At the r²SCAN level, Mn7SnN2 (P4/mmm, No. 123) shows a volume of 13 Å³/atom.

According to r²SCAN, Y2MnCoSi2 (P-4m2, No. 115) has a volume of 18 Å³/atom.

According to r²SCAN, Zr3Nb2Si3 (P63/mcm) has a volume of 18 Å³/atom.

According to r2SCAN+rVV10, LaTeCl (P4/nmm, No. 129) has a volume of 28 Å³/atom.

At the PET-OMat-S (machine-learned potential) level, Ta2NiAl3 (P63/mmc) (at 20 GPa) shows a volume of 13 Å³/atom.

According to GGA-PBEsol, Mn4Co3Ni (I4/mmm) has a volume of 11 Å³/atom.

At the BEEF-vdW level, PbSnSe2 (P4/mmm, No. 123) ((001) biaxial strain, ε = -0.8%) shows a volume of 29 Å³/atom.

At the r2SCAN+U level, ZnMo8O10 (I4_1, No. 80) shows a volume of 12 Å³/atom.